Computed values

With r2SCAN+rVV10, we obtain for Cd5Te4Se [P3m1] a shear modulus of 13.2 GPa, a Young's modulus of 35.9 GPa, a Poisson ratio of 0.36, a density of 5.74 g/cm³, a hydrostatic bulk modulus of 44.1 GPa and a universal anisotropy index of 0.29.
With r2SCAN+rVV10 with HSE06 band edges, we obtain for tetragonal MgF2(101)/tetragonal CuGaTe2(110) a valence offset (film less substrate) of -5.79 eV and a conduction offset (film less substrate) of 2.64 eV.
With r2SCAN, we obtain for Y2Ni3RhAs4 [P-4m2] a mean Bader basin volume (Y) of 15.1 Å³, a mean Bader basin volume (Ni) of 13.2 Å³, a mean Bader basin volume (Rh) of 18.3 Å³ and a mean Bader basin volume (As) of 18.8 Å³.
Calculations on Mg3MoO6 [R-3] with G₀W₀@r2SCAN yield a calculated band gap by G0W0 of 4.34 eV.
With r2SCAN, we obtain for Zr3CN2 [C2/c] an energy of formation of -1.68 eV per atom.
Calculations on MnFeSe2 [P-4m2] (300 K) with r2SCAN+rVV10 yield a frequency below which heat is carried in 100 nm grains (50%) of 54 cm-1 and a frequency below which heat is carried in 100 nm grains (90%) of 166 cm-1.
With r2SCAN+U shifted to the HSE06 gap, we obtain for K3Co2F7 [C2] an onset of direct absorption at 1 per μm of 6.11 eV, a calculated onset above band gap of 1.01 eV, an onset of direct absorption at 10 per μm of 7.23 eV, a direct absorption at 589 nm of 0.00 per μm and an efficiency of an ideal solar cell 0.5 μm thick by direct absorption of 0.0 %.
With r2SCAN, we obtain for Sc4Ni3Ir [Pmmm] an elastic constant (C44) of 42.1 GPa, an elastic constant (C55) of 57.5 GPa and an elastic constant (C66) of 59.1 GPa.
With HSE06, we obtain for NaTlCa2Br6 [R3] a calculated band gap of 4.80 eV.
Calculations on C28H24N8O10Zn [P-1] with r2SCAN+rVV10 shifted to the HSE06 gap yield a refractive index at 589 nm (at 52° from c) of 1.54, a refractive index at 589 nm (at 38° from a) of 1.96 and a refractive index at 589 nm (at 27° from b) of 2.26.
With r2SCAN, we obtain for Fe7Co2 [P-3m1] a permittivity at 633 nm (ε1) of -1.7 and a permittivity at 633 nm (ε2) of 22.
With r2SCAN+rVV10, we obtain for P42/mnm MnO2(101) on R-3m Bi2Te3(0001) a work of separation of 0.31 J/m², a shortest distance across of 3.18 Å and an interface dipole of 1.06 eV.
With r2SCAN + spin-orbit coupling, we obtain for conduction-band electrons in SrBiO2(NO3) [Cm] a highest power factor over relaxation time (300 K) of 6.6 ×10¹⁰ W/(m K² s), a highest power factor over relaxation time (600 K) of 9.4 ×10¹⁰ W/(m K² s) and a highest power factor over relaxation time (900 K) of 8.8 ×10¹⁰ W/(m K² s).
Calculations on LiZn(CO3)(OH) [Pmn21] with r2SCAN yield a strongest infrared line of 1466 cm-1, a strongest infrared line's intensity of 1438 km/mol, a total infrared intensity of 5277 km/mol and a highest polar longitudinal frequency of 3512 cm-1.
Calculations on ZrAuSn2 [P4/mmm] with r2SCAN yield an electrons per atom (filled shells, Zr 4d) of 3.3, a band centre from the Fermi level (filled shells, Zr 4d) of -2.51 eV, an electrons per atom (filled shells, Au 5d) of 9.6, a band centre from the Fermi level (filled shells, Au 5d) of -5.05 eV, an electrons per atom (filled shells, Sn 5s) of 1.5 and a band centre from the Fermi level (filled shells, Sn 5s) of -7.72 eV.
Calculations on SrCaMgSbAs [Cmc21] with r2SCAN (remark: signs depend on the cell's orientation) yield a second-harmonic coefficient (d31) of -19.3 pm/V, a second-harmonic coefficient (d33) of -13.4 pm/V and a second-harmonic coefficient (d32) of 2.42 pm/V.